Computed values

HSE06 gives trigonal Mg3Mn3Se4Te2 (space group P3m1) (+2% equibiaxial strain in (0001)) (remark: not the ground state; without LO-TO splitting) a highest optical phonon frequency at Γ of 302 cm⁻¹.
r2SCAN shifted to the HSE06 gap gives TlCoCrSe3 (space group P21/m) a computed optical absorption onset relative to Eg of 0.31 eV, a photon energy at which the direct absorption coefficient reaches 10 μm⁻¹ of 1.61 eV, a coefficient of direct absorption for 589 nm light of 21 per μm and a theoretical maximum power conversion efficiency of a 0.5 μm thick solar cell from direct absorption of 22.9 %.
r2SCAN+rVV10 with HSE06 band edges predicts that Sr4P2O(101) (I4/mmm) with a CdSe(10-10) (P6_3mc) overlayer has a band offset VBM(CdSe) − VBM(Sr4P2O) of -0.53 eV and a band offset CBM(CdSe) − CBM(Sr4P2O) of -0.97 eV.
HSE06 with spin–orbit coupling predicts that holes in Sr2Bi2O2Se3 (space group C2/m) has a maximum power factor divided by relaxation time at room temperature with a Seebeck coefficient magnitude of at least 100 μV/K of 7.6 ×10¹⁰ W/(m K² s).
r2SCAN predicts that tetragonal V5Cr4Al (space group P4/mmm) has a mean Bader effective charge QB of V of 0.41 e, a mean Bader effective charge QB of Cr of -0.45 e and a mean Bader effective charge QB of Al of -0.23 e.
r2SCAN predicts that orthorhombic Li8As2Se (space group Immm) has a m*h,a of 0.26 m₀, a hole effective mass along [010] of 0.94 m₀ and a hole effective mass along the c axis of 13 m₀.
r2SCAN predicts that D019 LaAl3 has a plasma frequency of 3.47 eV, a root-mean-square Fermi velocity of 5.34 ×10⁵ m/s, a product of resistivity and mean free path of 23.7 ×10⁻¹⁶ Ω m², a lowest free-carrier plasma energy of 2.70 eV, a maximum plasma energy ħω_p of 4.64 eV and a ρ × λ (best axis) of 13.5 ×10⁻¹⁶ Ω m².
PBEsol+DMFT at 600 K predicts that tetragonal Sr7Sc2Hf4V2As2O17 (space group I4/mmm) (double counting: following, bands: pbesol, kelvin: 600) has a magnetic-ion contribution to the states at the poorer edge of the DMFT gap (0 if there is no gap or a wide band sets it) of 0.00 %.
r2SCAN with spin–orbit coupling predicts that Th2B2C3 (space group Pnnm) (remark: The undoped crystal's own electrons and holes change the coefficient by 10 μV/K or more up to 10²¹ per cm³ at 300 K, up to 10²¹ at 600 K and up to 10²¹ at 900 K, and the second set's often at heavier doping and lower temperature too. Those values, of which some even have their sign reversed, hang on the overlap, and on giving electrons and holes the same relaxation time. r2SCAN can close a real gap. HSE06 gives these bands no gap) has a S (undoped, 300 K) of -18 μV/K, a S (undoped, 600 K) of -28 μV/K and a S (undoped, 900 K) of -33 μV/K.
r2SCAN predicts that monoclinic EuCdB5O10 (space group P2_1/c) (300 K) has a median heat-carrier MFP of 37 nm, a median group velocity of heat-carrying phonons of 2.8 km/s and a median relaxation time τ of the heat carriers of 14 ps.
PBEsol predicts that monoclinic Hf2Te (space group C2/m) has an E_form of -0.5 eV per atom.
r2SCAN gives Zr3Cu4Al2 (space group C2/m) a shear modulus of elasticity of 53.2 GPa, a Young modulus of 140 GPa, a Poisson ratio (ν) of 0.32, a D_calc of 6.53 g/cm^3, a modulus of hydrostatic compression of 126 GPa and a universal anisotropy index (5G_V/GR + KV/KR − 6) of 0.35.
HSE12s predicts that tetragonal LaY2In (space group P4/mmm) has a wavenumber of the lowest-lying optical phonon at the Brillouin zone centre (negative if imaginary) of 79.22 cm⁻¹.
HSE06 predicts that cubic LuAu5 (space group F-43m) has a VRH Poisson's ratio of 0.442, a polycrystalline longitudinal sound velocity of 2.980 km/s, a vt (polycrystal) of 0.965 km/s and a θD^el of 121.9 K.
r2SCAN gives monoclinic Ba8Au4Zn (space group C2/m) an E_above_hull of 60 meV per atom, a crystal binding energy relative to isolated atoms of 2.90 eV per atom, a D_calc of 5.90 g/cm^3 and a ΔEf with SOC of -0.478 eV per atom.
HSE12 gives trigonal ordered MgPbS0.5Se1.5 (space group P3m1) a computed band gap of 2.2 eV.
r2SCAN predicts that orthorhombic AgPdRhO4 (space group Imma) has a n(O 2p) per atom summed over filled states of 4.9 and a barycentre of the filled part of the O 2p band referenced to the valence band edge Ev of -4.71 eV.
r2SCAN gives La2Ir5B4 (space group Fmmm) an imaginary part of the interband dielectric function at 3 eV of 14 and an imaginary part of the interband dielectric function at 5 eV of 9.6.
HSE06 with spin–orbit coupling gives InAs0.6875Sb0.3125/In0.0625Al0.9375Sb, pseudomorphic on GaSb(001) a band offset CBM(In0.0625Al0.9375Sb) − CBM(InAs0.6875Sb0.3125) of 1.300 eV and a computed bandgap of In0.0625Al0.9375Sb of 1.402 eV.
G0W0@r2SCAN gives orthorhombic K2Zr2O5 (space group Pnna) an offset of the lowest direct bandgap above the fundamental bandgap in one-shot GW before excitonic corrections of 0.00 eV.
r2SCAN predicts that hexagonal NbWRh6 (space group P-6m2) has an imaginary part of the interband dielectric function at 3 eV of 37 and an imaginary part of the interband dielectric function at 5 eV of 10.
PBEsol predicts that MnMoCo6Ga4 (space group I4/mmm) has a magnetic moment per atom of 0.6 Bohr magnetons per atom.
r2SCAN predicts that tetragonal KCdAs (space group P4/nmm) has a compression modulus of 30 GPa.
r2SCAN predicts that Li2InSn (space group Pmmn) has a n(In 5s) per atom summed over filled states of 1.4, a mean energy of the filled indium 5s states measured from the Fermi level of -5.39 eV, a n(In 5p) per atom summed over filled states of 2.3, a mean energy of the filled indium 5p states measured from the Fermi level of -2.88 eV, a n(Sn 5s) per atom summed over filled states of 1.5 and a mean energy of the filled tin 5s states measured from the Fermi level of -7.26 eV.